At the hybrid DFT (HSE06) level, Ba<sub>2</sub>CuPO (No. 11) shows a theoretical energy band gap of 1.3 eV.
At the BEEF-vdW level, Pd<sub>2</sub>CoNiSb<sub>8</sub> (No. 2) (+0.75% biaxial strain in the (001) plane) shows a theoretical energy band gap of 0.0 eV.
According to r2SCAN+rVV10, In2PoSe2 (I41md) has a formation energy of -0.5 eV per atom.
At the r2SCAN+rVV10 level, C<sub>6</sub>H<sub>4</sub>Br<sub>2</sub> (No. 14) shows an upper limit of the phonon spectrum of 3191 cm^-1, a DOS-weighted average phonon frequency ω<sub>av</sub> of 983 cm^-1, a Debye temperature from the mean phonon frequency of 1885 K, a largest frequency gap in the phonon band structure of 1575 cm^-1, a vibrational zero-point energy of 182.7 meV per atom and a c<sub>v</sub> at 298 K of 0.560 kJ/(kg K).